| formula | space group | method | net moment per formula unit [μB] |
|---|---|---|---|
| Ca7ZnSc16Se32 | #12 | HSEsol | 0.00 |